Computed values

YAsOCl in P-3m1 was studied in r²SCAN+rVV10, where its net moment per formula unit equals 0.00 μB.